InSiTe (space group No. 166), (0001) facet, terminated by Te over In by r2SCAN+rVV10 => cleavage energy E$_{cl}$ 16.7 meV/Å^2, isotropic part of the surface stress tensor (positive for tension) 0.0 N/m